When tetragonal Y2NiIr4Ge3 (P-4m2) is calculated with r2SCAN, the principal component of the electric field gradient at the yttrium site is 2.23 ×10²¹ V/m², the electric field gradient asymmetry η at the yttrium nucleus is 0.89, the principal component of the electric field gradient at the nickel site is -1.36 ×10²¹ V/m², the electric field gradient asymmetry η at the nickel nucleus is 0.00, the Ni quadrupolar coupling constant CQ (absolute value) is 5.32 MHz and the highest Ni NQR frequency is 2.66 MHz.
We ran r2SCAN+U on Li2CoCr2O6 (C2/m) and found that its m(Co) is 0.04 μ_B and its m(Cr) is 2.11 μ_B.
We ran PBEsol+DMFT on tetragonal CsRbNbCl4Br2 (I-4m2) (uniaxially strained by +3% along [001]) and found that its computed band gap Eg is 0.00 eV.
We ran r2SCAN+rVV10 on monoclinic C8H8Ag2N6O7S (Cc) and found that its per-atom electron population of the occupied N(2p) states is 2.8, its normalized first moment of the occupied N 2p projected density of states about the VBM is -5.86 eV, its per-atom electron population of the occupied H(1s) states is 0.6, its normalized first moment of the occupied H 1s projected density of states about the VBM is -6.70 eV, its per-atom electron population of the occupied S(3p) states is 3.8 and its normalized first moment of the occupied S 3p projected density of states about the VBM is -3.53 eV.
When LaPdAg4 (F-43m) is calculated with r2SCAN, the elastic constant C11 is 130 GPa, the elastic constant C12 is 75.3 GPa and the elastic constant C44 is 27.0 GPa.
We ran r2SCAN on LaMgCo (Cmcm) and found that its magnetic ordering temperature in the mean-field approximation is 1410 K and its Weiss constant θ is 1210 K.
When orthorhombic Y6Ag2Zn (Immm) is calculated with r2SCAN, the density of states at the Fermi energy is 0.94 per eV per atom.
We ran r2SCAN on orthorhombic Ti3CSb (Imma) and found that its modulus of elasticity in shear is 67 GPa and its Young modulus is 176 GPa.
We ran r2SCAN on cubic iron thioaluminate (Fd-3m) and found that its bulk modulus is 91.9 GPa.
When tetragonal Cs2CaAt2Cl2 (I4/mmm) is calculated with r2SCAN+rVV10, the hole effective mass in the ab plane is 1.5 m_e and the hole effective mass along the c axis is 4.2 m_e.
We ran r2SCAN with HSE06 band edges on a Na vacancy in tetragonal disodium tetrasulfide (I-42d) (Wyckoff 8d, x = 0.27, y = 0.25, z = 0.12, optimal growth conditions for forming this defect) (remark: further charges may be stable) and found that its ΔHf (EF = E_VBM + Eg/2) is 0.32 eV.
We ran PBEsol+D3 on tetragonal Cs2BaCl4 (I4/mmm) (remark: without LO-TO splitting) and found that its top zone-centre optical mode is 258 1/cm.
When tetragonal Be4CdTe5 (I-4m2) is calculated with GFN1-xTB (tight binding), the lowest zone-centre optic mode frequency (negative when imaginary) is 47.18 1/cm.
When Fm-3m CaF2(110) on I4/mmm Sr2TiO4(001), fit 2 is calculated with r2SCAN+rVV10 with HSE06 band edges, the VBO (CaF2 relative to Sr2TiO4) is -3.33 eV and the CBO (CaF2 relative to Sr2TiO4) is 2.62 eV.
When monoclinic CrGeS3 (P21/m) is calculated with r2SCAN+rVV10, the shortest Ge–S distance is 2.32 Å and the shortest Cr–S distance is 2.39 Å.
When TiPt2Zn3 (C2/m) is calculated with r2SCAN, the N(EF) with SOC is 0.29 per eV per atom and the E_coh with spin-orbit coupling is 3.84 eV atom⁻¹.
We ran r2SCAN+rVV10 on monoclinic Ta2NiSe6 (C2/m) and found that its elastic constant C44 is 16.1 GPa, its elastic constant C55 is 13.3 GPa, its elastic constant C66 is 9.1 GPa, its elastic constant C15 is 4.1 GPa, its elastic constant C25 is 2.0 GPa and its elastic constant C35 is 12.1 GPa.
We ran r2SCAN on cubic PtIr5S8 (F-43m) and found that its intensity reflection coefficient at 450 nm is 40 %, its intensity reflection coefficient at 550 nm is 40 %, its intensity reflection coefficient at 633 nm is 35 % and its intensity reflection coefficient at 650 nm is 34 %.
When Sc5Ru (C2/m) is calculated with r2SCAN, the partial DOS of Sc 3d states at EF per eV and Sc atom is 0.75 and the partial DOS of Ru 4d states at EF per eV and Ru atom is 0.16.
When orthorhombic Ba3LaO4 (Pmn21) is calculated with r2SCAN, the principal component of the electric field gradient at the lanthanum site is 10.9 ×10²¹ V/m², the electric field gradient asymmetry η at the lanthanum nucleus is 0.72, the La quadrupolar coupling constant CQ (absolute value) is 54.2 MHz and the highest La NQR frequency is 11.0 MHz.
When C replacing As in tetragonal MgIn2SnAs4 (I-42m) is calculated with r2SCAN+rVV10 with HSE06 band edges, the (0/-1) defect level above the top of the valence band is 0.03 eV and the (0/-1) defect level below the bottom of the conduction band is 0.89 eV.
When orthorhombic RbNa2LiI4 (Cmcm) is calculated with r2SCAN+rVV10, the ΔE_hull is 13 meV atom⁻¹, the cohesive energy of the solid is 2.81 eV atom⁻¹, the crystal density is 3.75 g/cm3 and the formation energy per atom including spin-orbit coupling is -1.482 eV atom⁻¹.
We ran r2SCAN+rVV10 on triclinic C5H8N2O (P-1) and found that its ΔE_hull is 154 meV atom⁻¹, its cohesive energy of the solid is 4.59 eV atom⁻¹ and its crystal density is 1.36 g/cm3.
We ran HSE06 on B3 beryllium monosulfide (biaxial ε∥ = +1%, (110) plane) and found that its mean atomic volume is 14.5 Å3/atom.
We ran r2SCAN+U+rVV10 on monoclinic PbMnH2Cl8 (C2/m) and found that its principal component of the electric field gradient at the lead site is -22.9 ×10²¹ V/m², its electric field gradient asymmetry η at the lead nucleus is 0.65, its principal component of the electric field gradient at the manganese site is -2.87 ×10²¹ V/m², its electric field gradient asymmetry η at the manganese nucleus is 0.18, its Mn quadrupolar coupling constant CQ (absolute value) is 22.9 MHz and its highest Mn NQR frequency is 6.83 MHz.
When triclinic cupric selenite (P-1) is calculated with r2SCAN and HSE06, the high-frequency dielectric constant ε∞ is 3.56, the ionic dielectric constant is 2.98, the RI is 1.89, the Δn is 0.179, the normal-incidence reflectivity from ε∞ is 0.094 and the optical polarizability is 7.44 Å³ per formula unit.
When tetragonal ordered SrIn0.5Al0.5 (P4/mmm) is calculated with r2SCAN, the imaginary dielectric function ε2 (interband only) at 0.5 eV is 16, the imaginary dielectric function ε2 (interband only) at 0.75 eV is 14, the imaginary dielectric function ε2 (interband only) at 1 eV is 13, the imaginary dielectric function ε2 (interband only) at 1.25 eV is 16, the imaginary dielectric function ε2 (interband only) at 1.5 eV is 18 and the imaginary dielectric function ε2 (interband only) at 2 eV is 12.
When hexagonal Nb3ZnC2 (P63/mmc) is calculated with r2SCAN, the formation energy per atom is -0.52 eV atom⁻¹.
When CsNiS (C2/m) is calculated with r2SCAN+rVV10, the partial DOS of Ni 3d states at EF per eV and Ni atom is 0.53 and the partial DOS of S 3p states at EF per eV and S atom is 0.25.
We ran PBEsol on tetragonal ordered Cs0.5Li0.5I (P4/nmm) (uniaxially strained by -3% along [001]) and found that its strain energy Es is 2.965 meV atom⁻¹ and its longitudinal stress in uniaxial tension (+) or compression (−) is -0.832 GPa.
We ran r2SCAN on stibnite Sb2S3 (Pnma) and found that its formation energy per atom is -0.31 eV atom⁻¹. As measured, Sb2S3 (Pnma) has a formation enthalpy of -35.7 kcal/mol, or -0.31 eV/atom (291 K).
When A-site-ordered BaLaMn2O6 is calculated with HSE06, the computed single-spin-channel band gap is 3.97 eV.